Simulation summary

tetragonal GaTi3N3 (P4/nmm, tetragonal); r2SCAN; cell volume V: 157.1 Å³; number of atoms in the cell: 14; volume per atom: 11.22 Å³
tetragonal Tc5SiB2 (I4/mcm, tetragonal); r2SCAN; volume of the unit cell: 377.9 Å³; number of atoms in the cell: 32
tetragonal Cu2NF (P-4m2, tetragonal); revPBE; unit cell volume (4 atoms): 50.03 Å³; volume per atom: 12.51 Å³
monoclinic NaOH·H2O (Pc, monoclinic); rev-vdW-DF2; unit cell volume: 103.8 Å³; number of formula units Z: 2
Cs2EuO2 (P-1); r2SCAN; conventional cell volume: 1543 Å³; number of formula units Z: 8
Heusler Ni2ZrIn (Fm-3m, cubic); r2SCAN; cell volume: 246.4 Å³; number of atoms in the cell: 16; volume per atom: 15.40 Å³
La4SnTe3 (P2/c); r2SCAN; conventional cell volume: 558.1 Å³; number of atoms in the cell: 16; volume per atom: 34.88 Å³
monoclinic CrCoFe6Pt2Ni6 (Cm, monoclinic); PET-OMat-S (machine-learned potential); conventional cell volume (Z = 2): 382.6 Å³; volume per atom: 11.96 Å³
trigonal La7Ti8Sb8O45(BO3) (P3, trigonal); HSE06; unit cell volume (72 atoms): 975.6 Å³; volume per atom: 13.55 Å³
vacancy-ordered double perovskite cesium tellurium chloride; PET-MAD-S 1.6 (machine-learned potential); volume of the unit cell (Z = 4): 1173 Å³
trigonal Pt2Al3 (P-3m1, trigonal); SCAN; unit cell volume (Z = 1): 78.20 Å³; volume per atom: 15.64 Å³
Co3Ag3Sb4 (C2/m); r2SCAN+rVV10; volume of the unit cell: 2489 Å³; number of atoms in the cell: 140
trigonal Ba3In2WO9 (P-3m1, trigonal); r2SCAN; cell volume (15 atoms): 216.9 Å³
FePtNi2 (Pmmm); EAM (force field); unit-cell volume (4 atoms): 46.14 Å³
Yb3Pt2Ga9 (Immm); r2SCAN; cell volume V: 500.9 Å³; number of formula units Z: 2; volume per atom: 17.89 Å³
monoclinic CaSiAs2S6 (C2, monoclinic); r2SCAN+rVV10; cell volume V (80 atoms): 2053 Å³